Computed values

Within DFT-r2SCAN, Ti2TcRu in P4/mmm is found to have a cell volume (12 atoms) of 175.2 Å³.

Within DFT-r2SCAN, EuZr(BO3)2 in R-3 is found to have a conventional cell volume (hexagonal axes) of 365.4 Å³, a number of formula units Z of 3 and a volume per atom of 12.18 Å³.

WIr3O8 in R-3 was studied in PET-OMAD-S (machine-learned potential), where its cell volume (hexagonal axes) equals 350.3 Å³ and its number of atoms in the cell equals 36.

Within r2SCAN+rVV10, La6As2PCl3 in C2/m is found to have a cell volume V of 651.8 Å³ and a number of atoms in the cell of 24.

Ag4SO4 in F-43m was studied in r2SCAN+D4, where its unit cell volume (Z = 4) equals 632.5 Å³.

AuNi5 in Cmmm was studied in DFT-r2SCAN (remark: doubtful), where its volume of the unit cell (Z = 2) equals 141.0 Å³ and its volume per atom equals 11.75 Å³.

CsRb3P2Cl10 in Pmm2 was studied in DFT-r2SCAN, where its unit cell volume (16 atoms) equals 502.2 Å³.

Sc2GaAl3N6 in P3m1 was studied in DFT-PBEsol, where its unit-cell volume equals 113.3 Å³ and its number of atoms in the cell equals 12.